Simulation summary

Within HISS+SOC, InAsS4 [I-4] is found to have a volume of the unit cell of 315.8 Å³, a number of formula units Z of 2 and a volume per atom of 26.32 Å³.
Within rVV10, Sn3Ti2S7Se3 [P3m1] is found to have a volume of the unit cell of 346.2 Å³ and a number of atoms in the cell of 15.
Within PBEsol, Ga4AlNP4 [R3m] is found to have a volume of the unit cell (hexagonal axes, Z = 3) of 543.2 Å³.
MoZr2Sb [P4/mmm] was studied in PET-OMat-S (machine-learned potential), where its volume of the unit cell equals 81.81 Å³, its number of atoms in the cell equals 4 and its volume per atom equals 20.45 Å³.
Bi3TmTl4S8 [R-3m] was studied in r2SCAN+rVV10, where its volume of the unit cell (hexagonal axes, 48 atoms) equals 1263 Å³ and its volume per atom equals 26.32 Å³.
Within r²SCAN, NiFe3Ba2As4 [Ibam] is found to have a volume of the unit cell of 840.0 Å³ and a number of atoms in the cell of 40.
Within r2SCAN+SOC, K2AuBr4 [P4/mmm] is found to have a volume of the unit cell (7 atoms) of 239.9 Å³.
Within r²SCAN, NiCuSe4 [P21/c] is found to have a volume of the unit cell (12 atoms) of 223.4 Å³ and a volume per atom of 18.62 Å³.
Sn6InCu [R-3] was studied in r²SCAN, where its volume of the unit cell (hexagonal axes) equals 622.4 Å³ and its number of atoms in the cell equals 24.
Within PBEsol, PtMg2Ba [Cmcm] is found to have a volume of the unit cell (16 atoms) of 411.7 Å³.
NbPo2H [R3m] was studied in rev-vdW-DF2, where its volume of the unit cell (hexagonal axes, 12 atoms) equals 271.6 Å³ and its volume per atom equals 22.63 Å³.
Within r²SCAN, ZnBeSi2As4 [Pc] is found to have a volume of the unit cell (Z = 2) of 323.5 Å³ and a volume per atom of 20.22 Å³.
Within PBEsol, Zn4Cd2MgO7 [Cm] is found to have a volume of the unit cell (Z = 2) of 297.0 Å³.
SnZrSe4 [P2/m] was studied in LDA, where its volume of the unit cell equals 146.2 Å³ and its number of formula units Z equals 1.
GeSiCSn [Cm] was studied in PET-MAD-S 1.6 (machine-learned potential), where its volume of the unit cell (16 atoms) equals 292.8 Å³.
Ti5Te4 [I4/m] was studied in r²SCAN, where its volume of the unit cell (18 atoms) equals 417.1 Å³.
PaO2Cl [P21/c] was studied in r²SCAN, where its volume of the unit cell equals 296.3 Å³, its number of formula units Z equals 4 and its volume per atom equals 18.52 Å³.
FeRh2Ga3 [P4/mmm] was studied in PBEsol, where its volume of the unit cell equals 76.55 Å³ and its number of formula units Z equals 1.
WCd15Hg8Se16S8 [P1] was studied in r2SCAN+rVV10, where its volume of the unit cell (48 atoms) equals 1318 Å³.
Within HSE06, zirconium titanate (ZrTiO4) [P2/c] is found to have a volume of the unit cell of 152.9 Å³, a number of atoms in the cell of 12 and a volume per atom of 12.74 Å³.
Zn3Si5 [R-3m] was studied in r²SCAN, where its volume of the unit cell (hexagonal axes) equals 382.6 Å³ and its number of formula units Z equals 3.
Within PBEsol, wurtzite GaAs [P63mc] is found to have a volume of the unit cell of 90.58 Å³ and a number of formula units Z of 2.
Within PBEsol, Hf3Si2N3 [I4/mmm] is found to have a volume of the unit cell of 201.3 Å³ and a number of formula units Z of 2.
InYSe3 [Pnma] was studied in LDA, where its volume of the unit cell (20 atoms) equals 477.1 Å³.